Q: What does r²SCAN, quasi-harmonic to first order, at constant pressure, with the electrons' part, if any give for InS<sub>2</sub>Ta (P-6m2)?
A: The r2SCAN-calculated heat capacity Cp at 300 K is 92.8 J/(mol K).

Q: What does DFT (r2SCAN) give for IrPt<sub>5</sub> (C2/m)?
A: The ΔE<sub>hull</sub> is 40 meV per atom, the cohesive energy is 5.88 eV/atom, the DOS(E<sub>F</sub>) is 1.53 per eV per atom, the unenhanced Sommerfeld coefficient γ is 21.66 mJ/(mol K²), the D<sub>calc</sub> is 21.39 g/cc and the SOC-corrected formation energy is 0.040 eV/atom.